First-principles data

According to PBEsol+DMFT, ordered Zr0.5Ti0.5PtPd2 [P4/mmm] has a γ_el of 3.000 mJ/(mol K²).
At the DFT-r2SCAN level, full-Heusler Rh2MnGe shows a constant-volume heat capacity at 50 K of 22.8 J/(mol K), a constant-volume heat capacity at 100 K of 60.8 J/(mol K), a constant-volume heat capacity at 200 K of 86.8 J/(mol K), a constant-volume heat capacity at 298 K of 93.6 J/(mol K), a constant-volume heat capacity at 600 K of 98.0 J/(mol K) and a constant-volume heat capacity at 1000 K of 99.2 J/(mol K).
At the DFT-r2SCAN level, YW3B4 [Pmm2] shows an energy above the hull (EAH) of 94 meV/atom, a cohesive energy of the solid of 6.99 eV atom⁻¹, a N(E_F) of 0.31 per eV per atom, a bare Sommerfeld coefficient of 5.84 mJ/(mol K²), a density of 12.06 g/cc and a ΔH_f (incl. SOC) of -0.371 eV atom⁻¹.
At the PBEsol+DMFT level, CaTi2Ir2 [I4/mmm] (at 2.5 GPa) shows a γ_el of 10.900 mJ/(mol K²).